* TaAs4 (C2/c): r²SCAN+rVV10 hyperbolic bandwidth 0.00 eV, C* 2, L* colour parameter 73, a* (CIE 1976 L*a*b*) 0.00, b* 2, lowest of the three principal plasma energies 3.55 eV
* Ca2CuGe2 (C2/m): r²SCAN hyperbolic bandwidth 0.02 eV, C* 2, L* colour parameter 72.8, a* (CIE 1976 L*a*b*) 0.00, b* -2, lowest of the three principal plasma energies 2.50 eV
* Mn3Fe2Ge3 (P6_3/mcm): r²SCAN hyperbolic bandwidth 0.00 eV, C* 3, L* colour parameter 77, a* (CIE 1976 L*a*b*) 1, b* 3, lowest of the three principal plasma energies 2.88 eV
* Zr3Al2SiC5 (P63mc): r²SCAN+rVV10 hyperbolic bandwidth 0.68 eV, C* 5, L* colour parameter 62, a* (CIE 1976 L*a*b*) 3, b* 4, lowest of the three principal plasma energies 1.08 eV
* CaNi3 (R-3m): r²SCAN hyperbolic bandwidth 0.00 eV, C* 5, L* colour parameter 81, a* (CIE 1976 L*a*b*) 0.00, b* 5, lowest of the three principal plasma energies 2.73 eV
* Nd2Zn6Ge3 (P-62m): r²SCAN hyperbolic bandwidth 0.00 eV, C* 2, L* colour parameter 82, a* (CIE 1976 L*a*b*) -2, b* 0.0, lowest of the three principal plasma energies 1.69 eV